Compound & Space group & Theory & Result \\
\hline
Cr₅B₂P & I4/mcm & GGA-PBE & conventional cell volume (Z = 4) 316.5 Å³ \\
ordered CdS₀.₆Se₀.₄ & Immm & MACE-MPA-0 (machine-learned potential) & conventional cell volume 440.1 Å³; number of atoms in the cell 20 \\